Simulation summary

crystal  space group  functional  constant-pressure heat capacity C_p at 300 K computed with the r2SCAN functional [J/(mol K)]
ordered LaErMgIn0.5Al0.5  #115  r²SCAN, quasi-harmonic to first order, at constant pressure, with the electrons' part, if any  99.2
TiNbC2  #141  r²SCAN, quasi-harmonic to first order, at constant pressure, with the electrons' part, if any  73.6